Calculated properties

formula	symmetry	method	bound on the energy product [kJ/m³]	spin magnetisation [T]
Mn2Pd9Ga	P4/mmm	r2SCAN + SOC	82	0.64